Calculated properties

AlIn5P3Sb3 [P3m1] by DFT-r2SCAN -> cell volume per atom 29.3 A^3/atom
Bi2Ca4Sn [C2/m] by r²SCAN+rVV10 -> average net Bader charge per Ca atom 1.36 e, average net Bader charge per Sn atom -1.87 e, average net Bader charge per Bi atom -1.78 e
Rb2Ac2ZrS6 [C2/m] by DFT-HSE06 -> calculated Eg (direct) 3.26 eV, calculated SOC-corrected band gap 3.22 eV, calculated direct band gap with SOC 3.25 eV
C12H14CoN4O5Se2 [P-1] by r²SCAN+rVV10 -> C11 23.0 GPa, C12 8.2 GPa, C13 17.4 GPa, C22 35.2 GPa, C23 14.3 GPa, C33 78.2 GPa
Mg3SeTe2 [R-3m] by DFT-r2SCAN -> calculated Kane energy EP of the lowest direct interband transition 2.41 eV
MgPdNiIn [F-43m] by SevenNet-l3i5 (machine-learned potential) -> lowest zone-center optical phonon frequency (negative if imaginary) 117.2 cm-1
La2Ir5P2 [P4/mmm] by DFT-r2SCAN -> reflectance at a wavelength of 450 nm 51 %, reflectance at a wavelength of 550 nm 53 %, reflectance at a wavelength of 633 nm 58 %, reflectance at a wavelength of 650 nm 59 %
2H delafossite copper(I) aluminate, +1.5% (10-10) biaxial strain by AM05 -> effective mass of electrons 0.60 m₀
wurtzite gallium(III) nitride, pair made of gallium-site lithium and the beryllium interstitial (Li_Ga–Be_i) by DFT-r2SCAN (remark: Li_Ga–Be_i(0) can rearrange into a lower defect; Li_Ga–Be_i(0) is lower with its parts further apart; Li_Ga–Be_i can rearrange into a lower defect) -> donor level (1+/0) above Ev 0.13 eV
K3NaBr4 [Cmmm] by r²SCAN+rVV10 -> effective mass of electrons 0.38 m₀
Ag8Ni [I4/mmm] by DFT-PBEsol -> C33 152.8 GPa, C44 61.57 GPa, Poisson's ratio (Hill) 0.362, longitudinal wave velocity of the polycrystalline aggregate 4.090 km s⁻¹, vt (polycrystal) 1.904 km s⁻¹, θD from elastic constants 253.6 K
Br7Cs2RbSn2 [I4/mmm] by r²SCAN+rVV10 -> effective mass of electrons 0.26 m₀
AgCoInLa2 [P4/mmm] by DFT-r2SCAN -> abs(CQ) for In 680 MHz, maximum indium nuclear quadrupole resonance (NQR) frequency 113 MHz
PrZn11 [I41/amd] by DFT-r2SCAN -> C11 175 GPa, C12 57.2 GPa, C13 48.9 GPa, C33 187 GPa, C44 54.2 GPa, C66 56.0 GPa
Fe2Pt [C2/m] by DFT-PBEsol -> total magnetic moment per atom 1.93 μB/atom
CuGeMn2O6 [R3] by DFT-PBEsol -> density of states N(E) averaged over approximately EF ± 0.2 eV 0.550 states/eV per atom, spin polarisation near the Fermi level 82.55 %, maximum site-projected spin moment 3.552 μ_B
CuNi3O4 [Cmmm] by r²SCAN+U -> C44 74.6 GPa, C55 121 GPa, C66 75.5 GPa
ordered Hf0.5Zr0.5 [C2/m] by DFT-r2SCAN -> energy width ΔE of the hyperbolic window 0.00 eV, average interband ε₂ between 800 and 2500 nm 37
Sr2Ca2Pt3 [R-3m] by DFT-r2SCAN -> cell volume per atom 25.9 A^3/atom
indium phosphide/In0.6875Al0.0625Ga0.25As heterojunction, strained to InP (001) by HSE06 with spin–orbit coupling -> conduction band offset of In0.6875Al0.0625Ga0.25As with respect to InP -0.321 eV, valence band offset of InP with respect to In0.6875Al0.0625Ga0.25As -0.463 eV, calculated band gap Eg of InP 1.384 eV, calculated band gap Eg of In0.6875Al0.0625Ga0.25As 0.600 eV
AlC2Hf4N [P63/mmc] by DFT-r2SCAN -> unscreened intraband plasma energy 3.71 eV, minimum Drude plasma frequency over polarization directions 2.96 eV, lowest plasmon energy 18.21 eV, total solar absorptance of an opaque surface 50 %, VLT (10 nm film) 24 %, energy width ΔE of the hyperbolic window 0.00 eV
cadmium diphosphate [P-1], conduction electrons by r²SCAN with spin–orbit coupling -> thermoelectric power at 900 K and a carrier density of 1e+18 cm⁻³ -530 uV/K, thermoelectric power at 900 K and a carrier density of 1e+19 cm⁻³ -334 uV/K, thermoelectric power at 900 K and a carrier density of 1e+20 cm⁻³ -152 uV/K
BO3SbSr3 [P63/mmc], evaluated at temperature T = 600 K by DFT-r2SCAN -> a-axis phonon thermal conductivity κph 1.5 W/(m·K), κ_lat (b axis) 1.5 W/(m·K), c-axis lattice thermal conductivity 1.4 W/(m·K)
BaCaMgTe3 [Cmcm] by r²SCAN with spin–orbit coupling -> relaxation-time-normalized electrical conductivity of the undoped crystal at 900 K 0.00016 ×10¹⁸ per Ω m s
MgRhRuSi [F-43m] by rev-vdW-DF2 -> density of states N(E) averaged over approximately EF ± 0.4 eV 0.376 states/eV per atom
Al6As4Ga3Sb5 [Imm2] by r²SCAN+rVV10 -> B0 65 GPa
C10H9BrRu [P21/m] by r²SCAN+rVV10 -> ΔHf 0.06 eV atom⁻¹
Pt2AlCrO8 [Immm] by DFT-r2SCAN -> mean force-constant self-term for Pt 767 N/m, mean force-constant self-term for Al 239 N/m, mean force-constant self-term for Cr 341 N/m, mean force-constant self-term for O 280 N/m
Ir3NiRh2 [C2/c] by DFT-r2SCAN -> N(EF) 1.16 per eV per atom
Al4C5Zr2 [R-3m] by DFT-r2SCAN -> one-dimensional r.m.s. amplitude of vibration of zirconium atoms at 0 K 0.032 Å, one-dimensional r.m.s. amplitude of vibration of aluminum atoms at 0 K 0.045 Å, one-dimensional r.m.s. amplitude of vibration of carbon atoms at 0 K 0.052 Å
FrGdMnSe3 [Cmcm] by r²SCAN+rVV10 -> energy above the ground-state hull 0.0 meV atom⁻¹, D_calc 5.93 g/cm3, spin-orbit-corrected formation energy per atom -1.654 eV atom⁻¹
IrLiSnZr [F-43m] by vdW-DF-cx -> effective mass of electrons 0.52 m₀